DFT results

C15H18NOP (#4) by r2SCAN+rVV10 shifted to the HSE06 gap => refractive index at long wavelengths 1.78, electronic permittivity 3.16, refractive index at 589 nm 1.83, birefringence at long wavelengths 0.102, birefringence at 589 nm 0.116, Abbe number 21
Ta5Mn (Cmmm), -3% biaxial strain in the (001) plane by r²SCAN => longest distance from Ta to its first shell of neighbours 3.320 Å, strain normal to the (001) plane 3.326 %
β-SiB3 by r²SCAN => energy of formation -0.04 eV/atom
ZnTi (#123) by r²SCAN => interband ε2 (0.5 eV) 19, interband ε2 (0.75 eV) 19, interband ε2 (1 eV) 24, interband ε2 (1.25 eV) 24, interband ε2 (1.5 eV) 23, interband ε2 (2 eV) 18
C40 VSi2 (P6222) by r²SCAN => states at the Fermi level per eV per atom of its element (V 3d) 1.29, states at the Fermi level per eV per atom of its element (Si 3p) 0.091
Ti5Mn6Ge7O30 (#2) by r2SCAN+U (remark: without LO-TO splitting) => top optical phonon 862 cm-1
SrSeO4 (P21/c) by PBE0 => calculated band gap 6.83 eV
CoCu2Sr2O2Se2 (#139), (101) face, terminated by CoO over Se, from the bulk band edges by r²SCAN => surface electron affinity 3.43 eV
Ag2GaBS4 (I-4) by r²SCAN => energy above hull 20 meV/atom, cohesive energy 3.81 eV/atom, density 4.69 g/cm³
Ag2BeSnS4 (I-42m) by r2SCAN + spin-orbit coupling (remark: The undoped crystal's own electrons and holes change the coefficient by 10 μV/K or more up to 10¹⁹ per cm³ at 900 K, and the second set's often at heavier doping and lower temperature too. Those values, of which some even have their sign reversed, hang on the gap, and on giving electrons and holes the same relaxation time. r2SCAN usually makes a gap too narrow. HSE06 gives these bands a gap of 1.45 eV) => undoped Seebeck coefficient with scattering by density of states (600 K) -638 μV/K, undoped Seebeck coefficient with scattering by density of states (900 K) -412 μV/K
Cd3NiO4 (#47) by HSE12s => volume 11.9 Å³/atom
VNa2Cs3F9 (#12) by HSE06 => sizes of the largest moments within atomic spheres (V) 0.78 μB
Sn4Ag3 (#166) by HSE06 => energy of formation 0.10 eV/atom
Zn4CsP2As (#123), with the lattice vectors of CsCd4P2As by MACE-MPA-0 (machine-learned potential) (remark: without LO-TO splitting) => top optical phonon 237 cm-1
Cu2Hf (#191), (10-11) face by RPBE => adsorption energy of H by RPBE -0.474 eV
SrB4O7 (#31) by HSE06 => calculated least direct gap 9.57 eV, energy above competing phases -6 meV/atom
Cd4Te3Se (P-43m) by r2SCAN+rVV10 => distance to the next valence band 0.00 eV
Na3Mn(CO3)(PO4) (P21/m) by r2SCAN+U => energy of formation -2.25 eV/atom
WPdSrO6 (#149) by r²SCAN => mean electron mass 3.20 m_e
Ag5Pt3 (#65) by r²SCAN => density 14.20 g/cm³, mean distance to the nearest neighbour 2.795 Å, lattice constant a 7.959 Å, lattice constant b 8.333 Å, lattice constant c 3.965 Å, shortest distance from Pt to another atom 2.757 Å
Mn2Mo3O8 (P63mc) by r2SCAN+U and HSE06 => elastic constant (C11) 321 GPa, elastic constant (C12) 134 GPa, elastic constant (C13) 113 GPa, elastic constant (C33) 228 GPa, elastic constant (C44) 39.4 GPa
IrIn2O6 (#58) by r²SCAN => electron density of states mass 4.3 m_e, effective density of conduction states at 300 K 2.3e+20 per cm³, distance to the next conduction band of its spin 0.00 eV, hole mass 7.6 m_e, hole density of states mass 5.7 m_e, effective density of valence states at 300 K 3.4e+20 per cm³
Hf2Zr2NbN5 (Imm2), (010) surface, 6.8 Å film by HSE06 => work function 2.07 eV
Cu2BaO2 (#141), La at the Ba position by r2SCAN with HSE06 band edges (remark: further charges may be stable) => transition level below conduction band (+1/0) 0.02 eV
NpCs2O2Br4 (#12) by HSE06 => calculated least direct gap 2.64 eV
CoTi (#221) by WC (remark: doubtful: the cell isn't fully relaxed) => volume 12.7 Å³/atom
monoclinic HfO2 (P21/c), interstitial Ta, in the growth that favours it most by r2SCAN with HSE06 band edges => formation energy with Fermi level at valence band top (charge +5) -10.21 eV, formation energy with Fermi level at valence band top (charge +4) -8.07 eV, formation energy with Fermi level at valence band top (charge +3) -5.10 eV, formation energy with Fermi level at valence band top (charge +2) -1.87 eV, formation energy with Fermi level at valence band top (charge +1) 2.23 eV, formation energy with Fermi level at valence band top (charge 0) 6.62 eV
Fe4ZrY (#216) by r²SCAN => share of the positive part of the expansion at 300 K that modes with a negative Grüneisen parameter cancel, by r2SCAN 0.00 %, mean linear thermal expansion at 300 K in the full quasi-harmonic approximation by r2SCAN 9.7 10⁻⁶/K
Sc3FeCo8 (R3m) by r²SCAN => volume 13.1 Å³/atom
CaBa2Te3 (#70) by r2SCAN+rVV10 => energy of formation -2.02 eV/atom
BiAg8Ca3 (#160) by r²SCAN => states at Fermi level with spin-orbit coupling 0.42 per eV per atom
InAlGa2As3Sb (#8), +1% isotropic strain within the (100) plane by PET-OMat-S (machine-learned potential) => energy relative to the unstrained cell 2.049 meV/atom, mean in-plane stress, positive in tension 1.191 GPa